formula  symmetry  functional  Δa/a_0 in percent at a ΔV/V_0 of 1%  relative change in lattice constant b (%) for a volume expansion of 1%  axial strain ε_c (%) at a volume strain of 1%
La₄CuO₇  C2/m, #12  r²SCAN  0.19  0.24  0.49